First-principles data

TiTa₃Nb₄ [No. 123] / DFT (r2SCAN) / number of electrons in occupied 3d states per Ti atom 2.8 / normalized first moment of the occupied Ti 3d projected density of states about EF -1.21 eV / number of electrons in occupied 5d states per Ta atom 4.0 / normalized first moment of the occupied Ta 5d projected density of states about EF -1.65 eV / number of electrons in occupied 4d states per Nb atom 4.3 / normalized first moment of the occupied Nb 4d projected density of states about EF -1.68 eV
InGaBr₄ [No. 13] / r2SCAN+rVV10 / number of electrons in occupied 5s states per In atom 2.0 / occupied In 5s band center relative to the valence band maximum -2.00 eV / number of electrons in occupied 5p states per In atom 0.8 / number of electrons in occupied 4s states per Ga atom 0.9 / occupied Ga 4s band center relative to the valence band maximum -7.79 eV / number of electrons in occupied 4p states per Ga atom 1.6
Rb₃As [No. 194] / r2SCAN+rVV10 / number of electrons in occupied 4p states per Rb atom 6.0 / occupied Rb 4p band center relative to the valence band maximum -12.37 eV / number of electrons in occupied 4s states per As atom 1.8 / occupied As 4s band center relative to the valence band maximum -8.48 eV / number of electrons in occupied 4p states per As atom 4.7 / occupied As 4p band center relative to the valence band maximum -0.40 eV
CsScSn₂Cl₈ [No. 147] / r2SCAN+rVV10 / number of electrons in occupied 3p states per Cl atom 5.5 / occupied Cl 3p band center relative to the valence band maximum -2.21 eV
C₈H₈Br₂N₂O₃ [No. 9] / r2SCAN+rVV10 / number of electrons in occupied 2p states per C atom 2.6 / occupied C 2p band center relative to the valence band maximum -4.71 eV / number of electrons in occupied 1s states per H atom 0.7 / occupied H 1s band center relative to the valence band maximum -5.27 eV / number of electrons in occupied 2p states per O atom 4.5 / occupied O 2p band center relative to the valence band maximum -3.55 eV
SrNiPtGa₂ [No. 129] / DFT (r2SCAN) / number of electrons in occupied 3d states per Ni atom 8.9 / normalized first moment of the occupied Ni 3d projected density of states about EF -1.72 eV / number of electrons in occupied 5d states per Pt atom 9.1 / normalized first moment of the occupied Pt 5d projected density of states about EF -3.54 eV / number of electrons in occupied 4s states per Ga atom 1.3 / normalized first moment of the occupied Ga 4s projected density of states about EF -6.61 eV
Tl₂YInI₆ [No. 146] / r2SCAN+rVV10 / number of electrons in occupied 6s states per Tl atom 2.0 / occupied Tl 6s band center relative to the valence band maximum -4.48 eV / number of electrons in occupied 6p states per Tl atom 0.9 / number of electrons in occupied 4d states per Y atom 1.8 / number of electrons in occupied 5s states per In atom 1.9 / occupied In 5s band center relative to the valence band maximum -2.71 eV
NaTlMnCl₄ [No. 11] / r2SCAN+U+rVV10 / number of electrons in occupied 6s states per Tl atom 2.0 / occupied Tl 6s band center relative to the valence band maximum -3.16 eV / number of electrons in occupied 6p states per Tl atom 0.7 / number of electrons in occupied 3d states per Mn atom 5.2 / occupied Mn 3d band center relative to the valence band maximum -2.52 eV / number of electrons in occupied 3p states per Cl atom 5.6
NiCoCrO₄ [No. 91] / r2SCAN+U / number of electrons in occupied 3d states per Ni atom 8.2 / occupied Ni 3d band center relative to the valence band maximum -3.34 eV / number of electrons in occupied 3d states per Co atom 6.9 / occupied Co 3d band center relative to the valence band maximum -5.04 eV / number of electrons in occupied 3d states per Cr atom 4.1 / occupied Cr 3d band center relative to the valence band maximum -2.67 eV
Ba3Nb2S9 [P21/c] / r2SCAN+rVV10 / number of electrons in occupied 5p states per Ba atom 6.0 / occupied Ba 5p band center relative to the valence band maximum -12.16 eV / number of electrons in occupied 4d states per Nb atom 3.9 / number of electrons in occupied 3p states per S atom 4.7 / occupied S 3p band center relative to the valence band maximum -2.01 eV
NiZnGe [No. 216] / DFT (r2SCAN) / number of electrons in occupied 3d states per Ni atom 9.0 / normalized first moment of the occupied Ni 3d projected density of states about EF -2.14 eV / number of electrons in occupied 3d states per Zn atom 10 / normalized first moment of the occupied Zn 3d projected density of states about EF -7.38 eV / number of electrons in occupied 4s states per Ge atom 1.6 / normalized first moment of the occupied Ge 4s projected density of states about EF -8.86 eV
LiAlF₄ [No. 14] / DFT (r2SCAN) / number of electrons in occupied 3p states per Al atom 0.5 / occupied Al 3p band center relative to the valence band maximum -3.75 eV / number of electrons in occupied 2p states per F atom 5.7 / occupied F 2p band center relative to the valence band maximum -2.08 eV
Rb₂GaB₅O₁₀·4H₂O [No. 20] / DFT (r2SCAN) / number of electrons in occupied 4p states per Rb atom 6.0 / occupied Rb 4p band center relative to the valence band maximum -7.72 eV / number of electrons in occupied 4s states per Ga atom 0.5 / occupied Ga 4s band center relative to the valence band maximum -6.11 eV / number of electrons in occupied 4p states per Ga atom 0.8 / occupied Ga 4p band center relative to the valence band maximum -3.59 eV
Ag₃Sb₃O₆(PO₄)₂ [No. 14] / DFT (r2SCAN) / number of electrons in occupied 3p states per P atom 1.1 / occupied P 3p band center relative to the valence band maximum -6.41 eV / number of electrons in occupied 2p states per O atom 5.1 / occupied O 2p band center relative to the valence band maximum -3.89 eV
K2NpS4 [I4/mmm] / r2SCAN+rVV10 / number of electrons in occupied 3p states per K atom 6.0 / occupied K 3p band center relative to the valence band maximum -13.19 eV / number of electrons in occupied 6d states per Np atom 2.9 / number of electrons in occupied 5f states per Np atom 4.0 / occupied Np 5f band center relative to the valence band maximum -1.43 eV / number of electrons in occupied 3p states per S atom 4.5
Ag3SbS3 [P21/c] / DFT (r2SCAN) / number of electrons in occupied 4d states per Ag atom 9.8 / occupied Ag 4d band center relative to the valence band maximum -3.51 eV / number of electrons in occupied 5s states per Sb atom 1.8 / occupied Sb 5s band center relative to the valence band maximum -8.49 eV / number of electrons in occupied 5p states per Sb atom 2.5 / number of electrons in occupied 3p states per S atom 4.8
Ba₄Sb₂N [No. 139] / r2SCAN+rVV10 / number of electrons in occupied 5p states per Ba atom 6.0 / normalized first moment of the occupied Ba 5p projected density of states about EF -13.00 eV / number of electrons in occupied 5s states per Sb atom 1.8 / normalized first moment of the occupied Sb 5s projected density of states about EF -7.55 eV / number of electrons in occupied 5p states per Sb atom 4.8 / normalized first moment of the occupied Sb 5p projected density of states about EF -0.69 eV
K₃In(IO₃)₆ [No. 2] / DFT (r2SCAN) / number of electrons in occupied 5p states per I atom 2.2 / occupied I 5p band center relative to the valence band maximum -4.90 eV / number of electrons in occupied 2p states per O atom 5.0 / occupied O 2p band center relative to the valence band maximum -2.15 eV
Ca₂ZnMoN₄ [No. 31] / DFT (r2SCAN) / number of electrons in occupied 3d states per Zn atom 9.9 / occupied Zn 3d band center relative to the valence band maximum -5.51 eV / number of electrons in occupied 4d states per Mo atom 3.8 / occupied Mo 4d band center relative to the valence band maximum -3.28 eV / number of electrons in occupied 2p states per N atom 4.4 / occupied N 2p band center relative to the valence band maximum -1.88 eV
Sc₃Co₂Ni [No. 123] / DFT (r2SCAN) / number of electrons in occupied 3d states per Sc atom 2.0 / normalized first moment of the occupied Sc 3d projected density of states about EF -1.89 eV / number of electrons in occupied 3d states per Co atom 7.9 / normalized first moment of the occupied Co 3d projected density of states about EF -1.79 eV / number of electrons in occupied 3d states per Ni atom 8.9 / normalized first moment of the occupied Ni 3d projected density of states about EF -2.04 eV
Pd₅Cu₇ [No. 12] / DFT (r2SCAN) / number of electrons in occupied 4d states per Pd atom 9.5 / normalized first moment of the occupied Pd 4d projected density of states about EF -2.75 eV / number of electrons in occupied 3d states per Cu atom 9.8 / normalized first moment of the occupied Cu 3d projected density of states about EF -2.38 eV
SrY₂Ag₂Al₇ [No. 166] / DFT (r2SCAN) / number of electrons in occupied 4d states per Y atom 2.2 / normalized first moment of the occupied Y 4d projected density of states about EF -1.79 eV / number of electrons in occupied 4d states per Ag atom 9.8 / normalized first moment of the occupied Ag 4d projected density of states about EF -5.61 eV / number of electrons in occupied 3p states per Al atom 2.4 / normalized first moment of the occupied Al 3p projected density of states about EF -3.03 eV
Pd₆Ag₂S [No. 225] / DFT (r2SCAN) / number of electrons in occupied 4d states per Pd atom 9.3 / normalized first moment of the occupied Pd 4d projected density of states about EF -2.78 eV / number of electrons in occupied 4d states per Ag atom 9.9 / normalized first moment of the occupied Ag 4d projected density of states about EF -3.95 eV / number of electrons in occupied 3p states per S atom 4.1 / normalized first moment of the occupied S 3p projected density of states about EF -7.10 eV
BaNi8P4 [I4/m] / DFT (r2SCAN) / number of electrons in occupied 5p states per Ba atom 6.0 / normalized first moment of the occupied Ba 5p projected density of states about EF -13.60 eV / number of electrons in occupied 3d states per Ni atom 8.9 / normalized first moment of the occupied Ni 3d projected density of states about EF -2.37 eV / number of electrons in occupied 3p states per P atom 4.0 / normalized first moment of the occupied P 3p projected density of states about EF -5.09 eV